Computed values

Mg$_{14}$ZnCoO$_{16}$ (space group P4/mmm, tetragonal) (temp. 300 K) was studied in r2SCAN+U, where its intragranular κ$_{lat}$ along the a axis (grain size 100 nm) equals 11 W m⁻¹ K⁻¹, its lattice thermal conductivity along the b axis within a single 100 nm grain equals 11 W m⁻¹ K⁻¹ and its intragrain lattice thermal conductivity along c for a grain size of 100 nm equals 13 W m⁻¹ K⁻¹.
Sr$_3$Si$_2$As$_4$ (space group C2/c, monoclinic) (temp. 300 K) was studied in r2SCAN+rVV10, where its intragranular κ$_{lat}$ along the a axis (grain size 100 nm) equals 2.7 W m⁻¹ K⁻¹, its lattice thermal conductivity along the b axis within a single 100 nm grain equals 2.0 W m⁻¹ K⁻¹ and its intragrain lattice thermal conductivity along c for a grain size of 100 nm equals 2.5 W m⁻¹ K⁻¹.
Within r2SCAN meta-GGA, Ca$_7$CuPt$_2$O$_{12}$ (space group C2, monoclinic) (temp. 600 K) is found to have an intragranular κ$_{lat}$ along the a axis (grain size 100 nm) of 1.8 W m⁻¹ K⁻¹, a lattice thermal conductivity along the b axis within a single 100 nm grain of 1.4 W m⁻¹ K⁻¹ and an intragrain lattice thermal conductivity along c for a grain size of 100 nm of 1.8 W m⁻¹ K⁻¹.
Within r2SCAN meta-GGA, Na$_6$WO$_6$ (space group R$\bar{3}$, rhombohedral) (temp. 300 K) is found to have an intragranular κ$_{lat}$ along the a axis (grain size 100 nm) of 3.1 W m⁻¹ K⁻¹, a lattice thermal conductivity along the b axis within a single 100 nm grain of 3.1 W m⁻¹ K⁻¹ and an intragrain lattice thermal conductivity along c for a grain size of 100 nm of 2.2 W m⁻¹ K⁻¹.